Calculated properties

According to r2SCAN+rVV10, CsInSn2Te6 in P1 has a unit cell volume of 786.6 Å³ and a number of formula units Z of 2.

At the r2SCAN+SOC level, Ag3SeF2 in Immm shows a cell volume V (12 atoms) of 201.1 Å³.

At the r²SCAN level, Ti3Nb2N6 in Cmmm shows a volume of the unit cell of 231.4 Å³, a number of atoms in the cell of 22 and a volume per atom of 10.52 Å³.

At the r²SCAN level, Li3Al2 in R-3m shows a unit cell volume (hexagonal axes, Z = 3) of 242.9 Å³.

At the HSE level, Ca6SeTe2S3 in C2 shows a unit cell volume (Z = 2) of 641.6 Å³.

At the GGA-PBEsol level, BaZrN2O8 in P-3m1 shows a unit cell volume of 159.7 Å³ and a number of atoms in the cell of 12.

At the r²SCAN level, InAlAsSb in R3m shows a volume of the conventional unit cell (hexagonal axes, 24 atoms) of 693.7 Å³ and a volume per atom of 28.90 Å³.

According to r²SCAN, SrZnH4 in I41/a has a cell volume (24 atoms) of 298.3 Å³.

According to GGA-PBEsol, In4GaP2As3 in C2 has a unit cell volume of 516.1 Å³ and a number of formula units Z of 2.

At the GGA-PBEsol level, In2Te in C2/m shows a unit cell volume (12 atoms) of 353.3 Å³.

At the r²SCAN level, CaMgCd2O4 in Cmmm shows a volume of the conventional unit cell (16 atoms) of 197.2 Å³ and a volume per atom of 12.33 Å³.

According to BEEF-vdW, CoZnSn2O6 in R3 has a volume of the unit cell (hexagonal axes) of 359.6 Å³ and a number of formula units Z of 3.

According to GGA-PBEsol, BaTiP2O8 in P-3m1 has a cell volume (12 atoms) of 167.4 Å³.

At the r2SCAN+D3(BJ) level, HfZrTiS6 in P3m1 shows a cell volume V (Z = 1) of 192.7 Å³.

According to r²SCAN, Sc4HfP5 in P63/mmc has a volume of the conventional unit cell of 371.2 Å³, a number of formula units Z of 2 and a volume per atom of 18.56 Å³.

At the r²SCAN level, LiYRh4B4 in F222 shows a unit cell volume (40 atoms) of 553.2 Å³.

According to PET-OMat-S (machine-learned potential), YAg2Si2 in I4/mmm has a conventional cell volume (Z = 2) of 186.0 Å³.

According to r²SCAN, Sr2Au3ZnGa4 in P-4m2 has a unit cell volume (10 atoms) of 210.7 Å³.

According to MACE-MPA-0 (machine-learned potential), CaFe2P2 in I4/mmm has a unit cell volume of 147.8 Å³ and a number of formula units Z of 2.

At the r²SCAN level, Sc4InSeS2 in P2/m shows a cell volume V (Z = 1) of 160.4 Å³ and a volume per atom of 20.05 Å³.

According to MACE-MPA-0 (machine-learned potential), KLaTi2O6 in I-42m has a unit cell volume of 241.9 Å³, a number of atoms in the cell of 20 and a volume per atom of 12.10 Å³.

At the r²SCAN level, SnSi3O8 in P2/m shows a conventional cell volume (12 atoms) of 105.7 Å³.

According to LAK, rock-salt CdTe has a conventional cell volume of 242.7 Å³, a number of atoms in the cell of 8 and a volume per atom of 30.34 Å³.

According to r²SCAN, CsCl-type LiHg has a unit cell volume (Z = 1) of 35.77 Å³.

At the GGA-PBE level, LaAsS in Pnma shows a unit-cell volume of 288.6 Å³ and a number of atoms in the cell of 12.

According to r²SCAN, corundum-type Ti2O3 has a unit cell volume (hexagonal axes, 30 atoms) of 310.9 Å³ and a volume per atom of 10.36 Å³.

According to r2SCAN+rVV10, Na4GaCl5 in C2/m has a cell volume V (20 atoms) of 454.0 Å³ and a volume per atom of 22.70 Å³.

According to PET-OMat-S (machine-learned potential), CrCuInAl in P4mm (remark: not the ground state) has a cell volume V of 61.59 Å³ and a number of formula units Z of 1.

According to r2SCAN+rVV10, Rb3Sn2Br9 in P3m1 has a unit-cell volume of 484.7 Å³ and a number of formula units Z of 1.

According to vdW-DF-cx, CuO in P42/mmc has a cell volume (4 atoms) of 43.60 Å³ and a volume per atom of 10.90 Å³.

At the PET-OMat-S (machine-learned potential) level, In5AlN4P2 in P3m1 shows a unit cell volume (12 atoms) of 217.6 Å³ and a volume per atom of 18.13 Å³.

At the r2SCAN+rVV10 level, NaCmTe2 in R-3m shows a conventional cell volume (hexagonal axes, 12 atoms) of 385.6 Å³.